[PET-OMAD-S+D3(BJ) (machine-learned potential)] PbCsI2Br perovskite (space group P4/mmm): conventional cell volume = 218.7 Å³, number of formula units Z = 1
[r²SCAN] AlLaSi (space group I41md): conventional cell volume (Z = 4) = 275.9 Å³, volume per atom = 22.99 Å³